First-principles data

r²SCAN run on Ta2O5 (space group Pmmn) finished: electronic permittivity = 4.71, ionic permittivity = 34.4, refractive index = 2.17, birefringence = 0.281, reflectance below the gap = 0.136, electronic polarisability = 12.8 Å³ per formula unit; vs experiment: Ta2O5 (phase not stated): electronic permittivity 4.84 (refractive index squared), refractive index 2.24 (single crystal, at 514.5 nm)
r²SCAN run on Mg1 Na2 O4 Si1 (space group Pc) finished: electronic permittivity = 2.41, ionic permittivity = 2.84, refractive index = 1.55, birefringence = 0.011, reflectance below the gap = 0.047, electronic polarisability = 7.70 Å³ per formula unit; vs experiment: Mg1 Na2 O4 Si1 (isometric): refractive index 1.523 (at 589 nm)
r²SCAN run on C3 N6 Y2 (space group C2/m) finished: electronic permittivity = 4.21, ionic permittivity = 6.46, refractive index = 2.05, birefringence = 0.678, reflectance below the gap = 0.119, electronic polarisability = 17.3 Å³ per formula unit
HSE run on M-YTaO₄ finished: electronic permittivity = 4.07, refractive index = 2.02, birefringence = 0.111, reflectance below the gap = 0.114, electronic polarisability = 8.89 Å³ per formula unit
HSE run on O5 Sr1 Te1 Zn1 (space group C2/c) finished: electronic permittivity = 3.40, refractive index = 1.84, birefringence = 0.045, reflectance below the gap = 0.088, electronic polarisability = 11.5 Å³ per formula unit
HSE run on Rh2S3 (space group Pbcn) finished: electronic permittivity = 15.9, refractive index = 3.99, birefringence = 0.141, reflectance below the gap = 0.359, electronic polarisability = 15.7 Å³ per formula unit
r²SCAN run on B4 Cd3 O12 Pb3 (space group P6₃/m) finished: electronic permittivity = 3.90, ionic permittivity = 27.4, refractive index = 1.97, birefringence = 0.018, reflectance below the gap = 0.107, electronic polarisability = 35.8 Å³ per formula unit
HSE run on 6H-BaTiO₃ finished: electronic permittivity = 4.98, refractive index = 2.23, birefringence = 0.052, reflectance below the gap = 0.145, electronic polarisability = 8.99 Å³ per formula unit; vs experiment: refractive index 2.2 (hexagonal, mean index); BaTiO3 (P4mm): electronic permittivity 5.8 (from n squared), size of the birefringence 0.07 (single crystal)
r2SCAN and HSE06 run on Ca2 O6 Ru1 Y1 (space group P2₁/c) finished: electronic permittivity = 4.81, ionic permittivity = 17.6, refractive index = 2.19, birefringence = 0.047, reflectance below the gap = 0.140, electronic polarisability = 17.0 Å³ per formula unit
r²SCAN run on Bi2Ti2O7 (space group C2/m) finished: electronic permittivity = 5.05, ionic permittivity = 19.6, refractive index = 2.25, birefringence = 0.101, reflectance below the gap = 0.147, electronic polarisability = 22.0 Å³ per formula unit
HSE run on Li2 Mn1 S4 Sn1 (space group Pc) finished: electronic permittivity = 4.41, refractive index = 2.10, birefringence = 0.051, reflectance below the gap = 0.126, electronic polarisability = 22.5 Å³ per formula unit
HSE06, on the structure from r2SCAN+U run on Al1 Ba2 Co2 F11 (space group P3₂) finished: electronic permittivity = 2.28